Computed values

* Al₄SnSiS₂ (I-4, No. 82): r²SCAN-L conventional cell volume 367.9 Å³, number of atoms in the cell 16, volume per atom 22.99 Å³
* RbAgO (I4/mmm, No. 139): PET-OMAD-S (machine-learned potential) conventional cell volume (Z = 8) 573.5 Å³
* Th3P4-type La₃S₄: vdW-DF3-opt2 conventional cell volume 652.4 Å³, number of atoms in the cell 28, volume per atom 23.30 Å³
* YOI (Pmmn): SCAN+rVV10 conventional cell volume 160.8 Å³, number of atoms in the cell 6
* CuNb₃O₈ (P2₁/c, No. 14): r²SCAN+D3 conventional cell volume 548.6 Å³, number of atoms in the cell 48
* ZrTi₃S₈ (R-3m, No. 166): DFT (r2SCAN) conventional cell volume (hexagonal axes) 746.9 Å³, number of formula units Z 3
* laitakarite (Bi₄Se₂S): vdW-DF3-opt2 conventional cell volume (hexagonal axes) 623.7 Å³, number of formula units Z 3
* BaSr₂Al₄O₉ (R-3m, No. 166): DFT (r2SCAN) conventional cell volume (hexagonal axes, 48 atoms) 540.3 Å³
* ZrTa₂C₃ (Immm, No. 71): PET-OMAD-S (machine-learned potential) conventional cell volume (Z = 2) 137.2 Å³
* Ca₂TeF₂ (P-3m1, No. 164): SevenNet-l3i5 (machine-learned potential) conventional cell volume (Z = 1) 109.3 Å³
* face-centered cubic Pd: DFT-LDA conventional cell volume 56.41 Å³, number of atoms in the cell 4
* Au₄In₂BiSb (I4/mmm, No. 139): DFT (r2SCAN) conventional cell volume (16 atoms) 379.8 Å³
* KBaP (F-43m, No. 216): SCAN conventional cell volume 444.7 Å³, number of formula units Z 4, volume per atom 37.06 Å³
* Mn₆Si₅ (Ibam, No. 72): DFT (r2SCAN) conventional cell volume (44 atoms) 542.1 Å³
* FeNiGeSi (P2₁, No. 4): PET-OMat-S (machine-learned potential) conventional cell volume 94.98 Å³, number of formula units Z 2
* NaEuYF6 (P3): DFT (r2SCAN) conventional cell volume (Z = 1) 117.4 Å³